cubic Cd4Te3Se (P-43m) by GW (G₀W₀@r2SCAN) → calculated smallest direct gap 1.62 eV, Z factor at the valence band edge 0.77, renormalisation factor Z at the conduction-band minimum 0.80, calculated fundamental gap including spin–orbit effects 1.39 eV, calculated lowest direct bandgap including spin-orbit interaction 1.39 eV
Cu3PdSbSe5 (P21/m) by HSE06+D3 → calculated smallest direct gap 1.16 eV, ρ 6.57 g/cm³
cubic K2ScIO6 (Fm-3m) by HSE06 → calculated smallest direct gap 3.78 eV
cubic Sc2Ti2O7 (Fd-3m) by HSE06 → calculated smallest direct gap 3.98 eV
monoclinic Sr3CoRuO6 (C2/c) by HSE06 → calculated smallest direct gap 2.21 eV
tetragonal TiSnO4 (I41md) by HSE06 → calculated smallest direct gap 3.45 eV
monoclinic C11H15NO2 (P21) by HSE06 → calculated smallest direct gap 4.21 eV, calculated fundamental gap including spin–orbit effects 4.21 eV
orthorhombic GaSnON (Pca21) by HSE06 → calculated smallest direct gap 2.70 eV, calculated fundamental gap including spin–orbit effects 2.69 eV, calculated lowest direct bandgap including spin-orbit interaction 2.69 eV
tetragonal SrZnAsF (P4/nmm) by HSE06 → calculated smallest direct gap 1.50 eV, ρ 5.28 g/cm³, decomposition energy ΔEd (compound minus competing phases) -4 meV atom⁻¹
tetragonal BaPt2Se3 (P41212) by HSE06 → calculated smallest direct gap 1.99 eV, calculated fundamental gap including spin–orbit effects 1.83 eV, calculated lowest direct bandgap including spin-orbit interaction 1.99 eV
monoclinic Nb9WO25 (C2) by HSE06 → calculated smallest direct gap 0.16 eV
triclinic C9H12N6OS (P-1) by r2SCAN+rVV10 → calculated smallest direct gap 3.49 eV
monoclinic K3TlPa2Te6 (C2/m) by HSE06 → calculated smallest direct gap 1.62 eV
O3-NaScO2 (R-3m) by HSE06 → calculated smallest direct gap 6.54 eV
monoclinic Cu3(SeO3)2Br2 (C2/m) by HSE06 → calculated smallest direct gap 2.83 eV
B2N2Se (P21) by HSE06 → calculated smallest direct gap 2.35 eV